We ran r²SCAN on zircon ScVO₄ and found that its electron Frohlich coupling is 2.33, its electron polaron binding is 175 meV, its electron polaron mass is 1.8 m_e, its hole Frohlich coupling is 4.37, its hole polaron binding is 335 meV and its hole polaron mass is 12 m_e. When CoNi₃Cu₂ (space group P3̄m1, No. 164) is calculated with r²SCAN, the plasma frequency is 6.02 eV, the rms Fermi velocity is 3.97 ×10⁵ m/s, the resistivity times mean free path is 8.08 ×10⁻¹⁶ Ω m², the lowest plasma frequency is 5.77 eV, the highest plasma frequency is 6.14 eV and the resistivity times mean free path along best axis is 7.46 ×10⁻¹⁶ Ω m².